Crystal  Space group  System  Functional  Result
orthorhombic AlBi3Te6  No. 36  -  r²SCAN+rVV10 shifted to the HSE06 gap  refractive index along the a axis at 589 nm 5.17; refractive index n_b at 589 nm 5.40; RI at 589 nm (along c) 5.44
tetragonal ordered InP0.5Sb0.5  No. 115  at 3 GPa  DFT-PBEsol  electronic DOS in a window of about ±0.2 eV centered on the Fermi energy 0.378 states/eV per atom; average Fermi velocity 10.08 10⁵ m/s
tetragonal Sn2Ir2Ca  No. 129  (110)-oriented surface, t_film = 6.5 Å  DFT-PBEsol  electronic DOS in a window of about ±0.2 eV centered on the Fermi energy 0.571 states/eV per atom
tetragonal Rh5CrMg4  No. 123  -  DFT (r2SCAN)  elastic stiffness constant C11 205 GPa; elastic stiffness constant C12 109 GPa; elastic stiffness constant C13 105 GPa; elastic stiffness constant C33 199 GPa; elastic stiffness constant C44 87.9 GPa; elastic stiffness constant C66 88.9 GPa
monoclinic Ca4PrO10B3  No. 8  -  r²SCAN+D3  high-frequency dielectric constant 3.06
Ni16Sc6Si7 G-phase  -  -  DFT (r2SCAN)  shear modulus G 91.9 GPa; Young modulus 235 GPa; Poisson ratio 0.28; crystallographic density D_x 6.38 g/cm3; bulk modulus of elasticity 176 GPa; universal anisotropy 0.02
monoclinic MgCu2SiTe3S  No. 8  -  r²SCAN+rVV10 and r²SCAN  elastic stiffness constant C46 -1.6 GPa
PdTeCl2  P-1  -  r²SCAN+SOC  valence-band spin-splitting energy 0.00 meV; valence-band spin-splitting coefficient α 0.00 eV Å; CB spin splitting 0.00 meV; spin-splitting coefficient α for conduction electrons 0.00 eV Å